First-principles data

crystal	symmetry	case	functional	remark	result	measured
CdSe<sub>2</sub>Sn	-	two-dimensional structure	SCAN	-	hole effective mass (harmonic mean over directions) 0.658 m0	-
SnTe<sub>2</sub>Zn	R3m, No. 160	-	optB86b-vdW	doubtful: the gap is so narrow that the bands may be inverted	hole effective mass (harmonic mean over directions) 0.262 m0	-
PdPt<sub>3</sub>SiSn<sub>3</sub>Ti<sub>4</sub>	R3m, No. 160	-	rVV10	-	hole effective mass (harmonic mean over directions) 0.785 m0	-
InNaS<sub>2</sub>	R-3m, No. 166	-	DFT (PBEsol)	-	hole effective mass (harmonic mean over directions) 0.747 m0; G<sub>H</sub> 30.87 GPa; Young's modulus (Voigt–Reuss–Hill average) 77.10 GPa; elastic tensor component C<sub>11</sub> 108.1 GPa; elastic tensor component C<sub>12</sub> 36.60 GPa	-
AgLiNbO<sub>6</sub>Ta	R3, No. 146	+2% uniaxial strain along [0001], other dimensions held	DFT (PBE)	doubtful	hole effective mass (harmonic mean over directions) 1.778 m0	-
Ge<sub>3</sub>N<sub>8</sub>Si<sub>3</sub>	P-6, No. 174	-	optB88-vdW	doubtful	hole effective mass (harmonic mean over directions) 4.591 m0	-
Ge<sub>2</sub>O<sub>8</sub>SiSn	Immm, No. 71	-0.8% biaxial strain in the (010) plane	DFT (PBEsol)	-	hole effective mass (harmonic mean over directions) 1.305 m0; strain energy per atom 2.658 meV/atom; mean biaxial stress (tension positive) -5.054 GPa	-
GeSi	Pm, No. 6	-	DFT (PBE)	doubtful: the gap is so narrow that the bands may be inverted	hole effective mass (harmonic mean over directions) 0.139 m0	-
AlAs	-	-1.2% uniaxial strain along [110]	DFT (r2SCAN)	-	hole effective mass (harmonic mean over directions) 0.287 m0; strain energy per atom 1.281 meV/atom; σ (uniaxial, tension positive) -1.465 GPa	-
wurtzite CdSe	P6<sub>3</sub>mc, No. 186	-1% biaxial strain in the (0001) plane	DFT (PBEsol)	-	hole effective mass (harmonic mean over directions) 0.152 m0; strain energy per atom 1.574 meV/atom; mean biaxial stress (tension positive) -0.844 GPa	unstrained CdSe (P63mc): hole mass = 0.6 m_e
3C-SiC	F-43m	+2.4% uniaxial strain along [110], other dimensions held	DFT (PBEsol)	-	hole effective mass (harmonic mean over directions) 0.487 m0; strain energy per atom 8.387 meV/atom; σ (uniaxial, tension positive) 11.36 GPa	unstrained SiC (3C, F-43m): hole mass = 0.45 m_e
AlN<sub>2</sub>Sc	P4/mmm, No. 123	-1.5% uniaxial strain along [110]	DFT-LDA	-	hole effective mass (harmonic mean over directions) 0.253 m0	-
CNNaO	R3m, No. 160	-	DFT (PBEsol)	-	hole effective mass (harmonic mean over directions) 2.442 m0; elastic tensor component C<sub>11</sub> 35.15 GPa; elastic tensor component C<sub>12</sub> 13.12 GPa; elastic tensor component C<sub>13</sub> 20.41 GPa; elastic tensor component C<sub>33</sub> 90.89 GPa	-
BrKS<sub>3</sub>	R3m, No. 160	-	DFT (PBE)	doubtful	hole effective mass (harmonic mean over directions) 3.271 m0	-
SSe<sub>3</sub>SnZr	Cm, No. 8	two-dimensional structure, 1 layer	PBE+D3(BJ)	-	hole effective mass (harmonic mean over directions) 0.294 m0	-
GaAl2SbAs2	I-4m2	-	DFT (PBEsol)	-	hole effective mass (harmonic mean over directions) 0.150 m0; G<sub>H</sub> 35.53 GPa; Young's modulus (Voigt–Reuss–Hill average) 89.87 GPa; elastic tensor component C<sub>11</sub> 118.2 GPa; elastic tensor component C<sub>12</sub> 25.24 GPa	-
magnesite (CMgO<sub>3</sub>)	-	-	DFT (PBE)	-	hole effective mass (harmonic mean over directions) 3.334 m0	-
NNaO<sub>2</sub>	Imm2, No. 44	+0.5% biaxial strain in the (010) plane	GLLB-SC	doubtful	hole effective mass (harmonic mean over directions) 3.330 m0	-
wurtzite BeTe	-	-	DFT (PBEsol)	-	hole effective mass (harmonic mean over directions) 0.348 m0; G<sub>H</sub> 40.93 GPa; Young's modulus (Voigt–Reuss–Hill average) 100.3 GPa; elastic tensor component C<sub>11</sub> 120.4 GPa; elastic tensor component C<sub>12</sub> 35.92 GPa	-
CdS<sub>2</sub>Zn	P-4m2, No. 115	+2% uniaxial strain along [110]	DFT (PBE)	-	hole effective mass (harmonic mean over directions) 0.323 m0; strain energy per atom 1.075 meV/atom; σ (uniaxial, tension positive) 0.824 GPa	-
AlGaN<sub>4</sub>Sc<sub>2</sub>	Cm, No. 8	-	DFT (r2SCAN)	-	hole effective mass (harmonic mean over directions) 0.453 m0; G<sub>H</sub> 140.7 GPa; Young's modulus (Voigt–Reuss–Hill average) 347.5 GPa; maximum phonon frequency at Γ (simulation cell) 706.2 cm⁻¹; polycrystalline Poisson's ratio ν (Hill average) 0.235; longitudinal wave speed c<sub>L</sub> in a polycrystal 9.061 km/s	-
B3 BeS	-	+0.8% uniaxial strain along [111]	DFT (r2SCAN)	-	hole effective mass (harmonic mean over directions) 0.481 m0; strain energy per atom 0.556 meV/atom; σ (uniaxial, tension positive) 1.573 GPa	-
tetragonal O<sub>2</sub>Zr	-	+3% uniaxial strain along [110]	DFT-LDA	doubtful	hole effective mass (harmonic mean over directions) 1.326 m0	-
Mo₂W₂SeSTe₆	Pm	-	GLLB-SC	-	hole effective mass (harmonic mean over directions) 2.904 m0	-